DFT results

r2SCAN+rVV10 predicts that P63/mmc Zr2InN(0001) on R-3c Ga2O3(0001) (remark: this method failed a lab check: work of separation) has an interface separation energy of 2.30 J/m2.
r2SCAN+rVV10 gives HgCdTe2 in Cm (at 300 K) a frequency ω at which the normalized cumulative κ_L reaches 50% of 18 1/cm and a frequency ω at which the normalized cumulative κ_L reaches 90% of 72 1/cm.
r²SCAN gives Pt5GeAs in P4/mmm a 4s orbital population per As atom (occupied states) of 1.6, a centre of gravity of the occupied As 4s states with respect to the Fermi energy of -13.03 eV, a 4p orbital population per As atom (occupied states) of 3.4 and a centre of gravity of the occupied As 4p states with respect to the Fermi energy of -6.00 eV.
PBEsol gives AgRbCl2 in P4/nmm, tetragonal (remark: doubtful) an orientationally averaged effective hole mass (harmonic average) of 1.551 m0.
r²SCAN predicts that InGa18AlN20 in Pmm2 has a cell volume per atom of 12 Å³ per atom.
HSE06 gives NaHSO4 in P2_1/c, monoclinic a calculated energy gap of 7.7 eV.
r2SCAN shifted to the HSE06 gap + spin-orbit coupling gives ZnBiF5 in C2/c, monoclinic a threshold energy for direct absorption of 1 per micrometer of 5.41 eV, a calculated blueshift of the absorption onset from the bandgap of 0.36 eV, a threshold energy for direct absorption of 10 per micrometer of 5.55 eV, a direct contribution to the absorption coefficient at 589 nm of 0.00 per μm and a maximum theoretical PV efficiency for a 0.5-micrometer-thick absorber (direct absorption only) of 0.0 %.
HSE06 gives Cu3V in P6_3/mmc, hexagonal (on the lattice of VPd3) a net magnetization of 0.8 Bohr magnetons per atom.